First-principles data

With r2SCAN+rVV10, we obtain for P21/c Sr2B2O5(001) on F-43m TiPtSn(110) a work of separation of 1.12 J/m², a shortest distance across of 1.90 Å and an interface dipole of -2.69 eV.
Calculations on P6_3mc AlN (10-10)/P2/c MgWO4 (010) with r2SCAN+rVV10 yield a work of separation of 1.95 J/m², a shortest distance across of 1.89 Å and an interface dipole of 1.26 eV.
With r2SCAN+rVV10, we obtain for P-3m1 BaMg2As2 (0001)/Fd-3m La2Hf2O7 (110) a work of separation of 0.881 J/m², a shortest distance across of 1.98 Å and an interface dipole of 0.781 eV.
Calculations on I-43m Li3NbO4 (110)/P31c Ge3N4 (10-10) with r2SCAN+rVV10 yield a work of separation of 1.57 J/m², a shortest distance across of 1.77 Å and an interface dipole of -1.16 eV.
With r2SCAN+rVV10, we obtain for Im-3m Cr (100)/P-6m2 MoP (10-10) a work of separation of 3.49 J/m², a shortest distance across of 2.26 Å and a contact potential of -1.58 eV.
Calculations on C2/m Ni3Sn4 (001)/I4/mmm Sr2TiO4 (001) with r2SCAN+rVV10 (remark: this method failed a lab check: work of separation) yield a work of separation of 0.809 J/m².
With r2SCAN+rVV10, we obtain for Imm2 Cu2SnTe3 (121)/Pnma Mg2SiO4 (100) (remark: this method failed a lab check: work of separation) a work of separation of 0.71 J/m².
With r2SCAN+rVV10, we obtain for R-3c CaCO3(21-34) on F-43m ZnS(110) a work of separation of 0.483 J/m², a shortest distance across of 2.03 Å and an interface dipole of -1.19 eV.
With r2SCAN+rVV10, we obtain for P6_3/mmc Zr (0001)/P6_3/mmc Al5C3N (0001) (remark: this method failed a lab check: work of separation) a work of separation of 2.87 J/m².
Calculations on P4/nmm LaCuOS (001)/Pbca ZnSb (100) with r2SCAN+rVV10 yield a work of separation of 0.949 J/m², a shortest distance across of 2.48 Å and an interface dipole of -0.141 eV.
With r2SCAN+rVV10, we obtain for I4/mmm Y2BiO2 (001)/Pm-3m BaSnO3 (100) (remark: this method failed a lab check: work of separation) a work of separation of 3.19 J/m².
Calculations on Cmc21 MoP2(111) on R-3m TlSbTe2(0001) with r2SCAN+rVV10 (remark: this method failed a lab check: work of separation) yield a work of separation of 0.537 J/m².
Calculations on R-3m Sb2Te3 (0001)/Pnma GdScO3 (110) with r2SCAN+rVV10 yield a work of separation of 0.36 J/m², a shortest distance across of 3.10 Å and an interface dipole of 0.52 eV.
Calculations on C2/c Ta2O5(100) on P3121 Te(10-10) with r2SCAN+rVV10 yield a work of separation of 0.30 J/m², a shortest distance across of 2.84 Å and an interface dipole of 0.30 eV.
Calculations on P-3m1 TiSe2 (0001)/Im-3m Fe (111) with r2SCAN+rVV10 yield a work of separation of 1.74 J/m², a shortest distance across of 2.27 Å and a contact potential of 1.64 eV.
Calculations on Fm-3m CeO2 (110)/Pnma Sb2S3 (100) with r2SCAN+rVV10 yield a work of separation of 0.45 J/m², a shortest distance across of 2.27 Å and an interface dipole of -1.39 eV.